Simulation summary

| Formula | Space group | System | Theory | Dissolution energy of copper [eV] | Enthalpy of solution of Cu at saturation [eV] | Relaxation volume of the Cu solute [Å^3] | Heat of solution at saturation minus that from the element [eV] |
|---|---|---|---|---|---|---|---|
| ScHf2NbC3N | R3m | dilute Cu solute | r²SCAN | 2.86 | 2.86 | 8.9 | 0.00 |
| HfZr2N3 | P-3m1 | dilute Cu solute | r²SCAN | 0.89 | 0.89 | -0.6 | 0.00 |